cubic VAlO₄ (#216), at 3 GPa
functional: GW (G0W0@PBE)
calculated bandgap: 6.60 eV

tetragonal Al₂Zn₉Ba (#141)
functional: r2SCAN meta-GGA
absolute value of the nuclear quadrupole coupling constant of aluminum: 5.22 MHz
maximum aluminum nuclear quadrupole resonance (NQR) frequency: 1.44 MHz

NiAu2Zn (Fm-3m)
functional: r2SCAN meta-GGA
ωp: 7.36 eV
root-mean-square Fermi velocity: 8.37 ×10⁵ m/s
bulk resistivity × electron mean free path: 7.68 ×10⁻¹⁶ Ω m²

CoZr6Cl15 (Im-3m)
functional: r2SCAN meta-GGA
rigidity modulus: 21.1 GPa
tensile modulus: 52.2 GPa
Poisson's ratio: 0.24
ρ_calc: 3.49 g/cm3
inverse volume compressibility: 33.0 GPa
universal elastic anisotropy index: 0.45

cubic AlHf₇N₂ (#225), on the lattice of Ti7AlN2
functional: HSE06 hybrid DFT
Poisson's ratio from the Hill-averaged bulk and shear moduli: 0.329
aggregate compressional wave velocity VP: 5.962 km s⁻¹
S-wave velocity of the polycrystalline material: 3.011 km s⁻¹
Debye temperature from elastic constants: 417.2 K

monoclinic Al₂Zn₄Mg (#12)
functional: optPBE-vdW
remark: doubtful
average DOS within approximately ±0.2 eV of the Fermi level: 0.315 states/eV per atom

monoclinic ReRb₂F₇ (#15)
functional: r2SCAN meta-GGA
Rb 4p electron count per atom (filled states): 6.0
occupied Rb 4p band center relative to the valence band maximum: -9.70 eV
Re 5d electron count per atom (filled states): 4.0
occupied Re 5d band center relative to the valence band maximum: -4.82 eV
F 2p electron count per atom (filled states): 5.6
occupied F 2p band center relative to the valence band maximum: -4.66 eV

Ba2CuO3 (Immm)
functional: r2SCAN meta-GGA
ρ_calc: 6.28 g/cm3
E_compound − E_competing phases: -26 meV/atom
cohesive energy: 4.94 eV/atom

monoclinic PaNaRb₂Te₄ (#10)
functional: r²SCAN+rVV10
conduction-band effective mass: 8.90 m_0

Ba2Pd2Au15 (R-3m)
functional: r2SCAN meta-GGA
reflectance (λ = 450 nm): 46 %
reflectance (λ = 550 nm): 56 %
reflectance (λ = 633 nm): 60 %
reflectance (λ = 650 nm): 60 %

tetragonal Al₂GeTe (#122), holes in the valence band
functional: HSE06 + spin-orbit coupling
maximum S²σ/τ at 300 K for abs(S) ≥ 100 μV/K: 8.2 ×10¹⁰ W/(m K² s)
maximum S²σ/τ at 600 K for abs(S) ≥ 100 μV/K: 32 ×10¹⁰ W/(m K² s)

monoclinic CaB₆O₁₀ (#14), at 300 K
functional: r2SCAN meta-GGA
third- to second-order force ratio F3/F2 in percent at classical thermal displacements: 12
percentage contribution of four-phonon processes to the scattering of heat-carrying phonons: 17
percentage contribution of tunneling to thermal conductivity: 30

trigonal TiLi₂N₂ (#164)
functional: r2SCAN meta-GGA
rigidity modulus: 127 GPa
tensile modulus: 291 GPa

tetragonal Pd₃NiSr₂As₄ (#115)
functional: r2SCAN meta-GGA
reflectance (λ = 450 nm): 30 %
reflectance (λ = 550 nm): 46 %
reflectance (λ = 633 nm): 59 %
reflectance (λ = 650 nm): 60 %

rhombohedral InKCl₃ (#146)
functional: r²SCAN+D3(BJ)-ATM
average high-frequency dielectric constant: 3.192
direction-averaged n(0): 1.787

hexagonal Cu₉Mg₂Eu (#194)
functional: r2SCAN meta-GGA
remark: metallic, and in good metals electrons carry most of the heat
bulk-to-shear modulus ratio: 2.28
longitudinal sound velocity: 4.71 km s⁻¹
S-wave velocity VS: 2.48 km s⁻¹
average speed of sound: 2.77 km s⁻¹
Debye characteristic temperature: 338 K
minimum lattice thermal conductivity κ_min: 0.90 W/(m·K)

junction between In₀.₁₂₅Al₀.₄₃₇₅Ga₀.₄₃₇₅N and GaN on a (0001) GaN substrate
functional: HSE06 + spin-orbit coupling
remark: this method failed a lab check: barrier for holes
VBM of the first layer relative to the second layer: -0.214 eV

monoclinic Mn₃Zn₂O₈ (#12), at 300 K
functional: r²SCAN+U
lattice thermal conductivity (kL): 13 W/(m·K)
lattice contribution to thermal conductivity in the isotopically pure limit: 13 W/(m·K)
lattice thermal conductivity κL for 100 nm grains: 7.1 W/(m·K)
lattice component of thermal diffusivity: 4.5 mm²/s
constant-volume heat capacity: 2.93 MJ/(m³ K)
anharmonic phonon line width in % of frequency (heat-capacity-weighted average): 1.5

Fm3̄m Ag (111)/Imm2 Cu₂GeTe₃ (010) stack, coincidence cell 3
functional: r²SCAN+rVV10
work of separation W_sep: 0.950 J/m^2
minimum distance across the interface d_min: 2.62 Å
work function difference (film minus the substrate): -0.0822 eV

monoclinic V₃As₂O₉ (#4)
functional: a test of r²SCAN+U's magnetic order (no splitting calculated)
mean AM spin splitting at the HSE06 level: 0.000 eV

MnV2O6 (C2/m), temperature: 300
functional: Boltzmann equation in r²SCAN+U
remark: without scattering by spins
Tr(κph)/3 at 300 K from the phonon Boltzmann equation at the r2SCAN+U level: 3.15 W/(m·K)
lattice thermal conductivity κl along the lowest-conductivity direction, calculated with r²SCAN+U at 300 K: 1.58 W/(m·K)
r2SCAN+U anisotropy ratio (max/min) of the lattice thermal conductivity at 300 K: 2.9

monoclinic WF₅ (#15)
functional: r²SCAN+U+rVV10
bulk modulus B0: 26 GPa

orthorhombic U₂KSe₆ (#62)
functional: r²SCAN+rVV10
remark: the magnetic order is undecided
max. atomic moment: 1.96 μB
magnetic polarization J: 0.00 T
energy change from FM to the most stable non-FM ordering: -1 meV per magnetic atom

Li3MnU2Se6 (C2/m)
functional: r2SCAN meta-GGA
Mn 3d electron count per atom (filled states): 5.3
occupied Mn 3d band center relative to the Fermi level: -3.89 eV
U 6d electron count per atom (filled states): 2.3
U 5f electron count per atom (filled states): 3.0
occupied U 5f band center relative to the Fermi level: -0.91 eV
Se 4p electron count per atom (filled states): 4.7

Sc6InGa2 (Immm)
functional: r2SCAN meta-GGA
real part of the dielectric function at 633 nm: -3.4
imaginary part of the relative permittivity at 633 nm: 16

InAl3Sb2As2 (Cm), -1.6% biaxial strain in the (010) plane
functional: r²SCANh
calculated bandgap: 0.85 eV

Zn0.5Cd0.5Se/Hg0.375Cd0.625S on Zn0.75Cd0.25Se(001)
functional: HSE06 + spin-orbit coupling
CBM of the second layer relative to the first layer: -0.708 eV
VBM of the first layer relative to the second layer: 0.307 eV
calculated energy gap of the first layer: 1.73 eV
calculated energy gap of the second layer: 1.33 eV

tetragonal Pa₄MgO₁₀ (#87)
functional: r2SCAN meta-GGA
magnetic polarization J: 0.12 T
DOS spin polarization at EF: 97 %

SbI5Cl4 (P1)
functional: optB86b-vdW
net spin moment: 0.00 μB/atom

tetragonal ZrGaSbO₆ (#102), at 300 K
functional: r2SCAN meta-GGA
a-axis lattice thermal conductivity of a single 100 nm grain: 6.9 W/(m·K)
κL ∥ b (within one 100 nm grain): 6.9 W/(m·K)
c-axis κph within one 100 nm crystallite: 6.6 W/(m·K)

α-HgS, substitutional nickel on the mercury site
functional: r²SCAN+rVV10 with HSE06 band edges
number of unpaired spins in charge state +3: 1
number of unpaired spins in charge state +2: 0.00
number of unpaired spins in charge state +1: 1
number of unpaired spins in charge state 0: 2
number of unpaired spins in charge state -1: 1

tetragonal AlAgSiS₄ (#82)
functional: PET-MAD-S 1.6+D3(BJ) (machine-learned potential)
lowest zone-centre optic mode frequency (negative when imaginary): 64.58 cm-1
average lattice thermal conductivity at 300 K: 2.699 W/(m·K)
phonon thermal conductivity perpendicular to the c-axis at 300 K: 2.721 W/(m·K)
lattice thermal conductivity in the c direction at 300 K: 2.656 W/(m·K)
mean κ_lat of the monoisotopic crystal at T = 300 K: 2.718 W/(m·K)